Simulation summary

Task: estimate the r2SCAN+rVV10 result for C10H24N2O2 [P21].
Answer: bulk modulus 13 GPa

Task: estimate the r2SCAN+rVV10 result for amorphous (ZrO2)0.529(TiO2)0.413(Nb2O5)0.058 (remark: a learned potential made the glass).
Answer: harmonic heat capacity (500 K) 0.627 J/(g K) and harmonic heat capacity (600 K) 0.650 J/(g K)

Task: estimate the hybrid DFT (HSE06) result for the F_{i}–S_{O} pair in alpha-quartz silicon dioxide [P3_221] (remark: F_i can rearrange into a lower defect).
Answer: binding energy (positive if they attract) (Fermi level at mid-gap) 0.45 eV, binding energy (positive if they attract) (Fermi level at the conduction band's bottom) 0.45 eV and binding energy (positive if they attract) (between neutral defects) 2.11 eV

Task: estimate the r2SCAN+U result for Ba3 Na1 O9 Pu2 [P1].
Answer: formation energy -2.95 eV/atom

Q: What does r2SCAN with HSE06 band edges give for Cr on Ge's site in Cd2GeSiP4 [I-4] (in the growth that favours it most)?
A: The formation energy with Fermi level at valence band top (charge +2) is 1.68 eV, the formation energy with Fermi level at valence band top (charge +1) is 1.12 eV, the formation energy with Fermi level at valence band top (charge 0) is 1.21 eV, the formation energy with Fermi level at valence band top (charge -1) is 2.38 eV, the formation energy with Fermi level at valence band top (charge -2) is 4.18 eV and the formation energy with Fermi level at valence band top (charge -3) is 6.58 eV.

Q: What does DFT (r2SCAN) give for Al2 Li1 Nb1 O6 [R3]?
A: The bulk modulus is 183 GPa.

Q: What does MACE-MPA-0 (machine-learned potential) give for La1 O4 Y1 [P1]?
A: The transverse speed of sound in a polycrystal is 2.758 km/s and the elastic Debye temperature is 376.3 K.

Task: estimate the DFT (r2SCAN) result for CaGaSbO5 [C2/c] (remark: elastically unstable).
Answer: elastic constant (C11) 156 GPa, elastic constant (C12) 74.5 GPa, elastic constant (C13) 66.5 GPa, elastic constant (C22) 267 GPa, elastic constant (C23) 85.7 GPa and elastic constant (C33) 225 GPa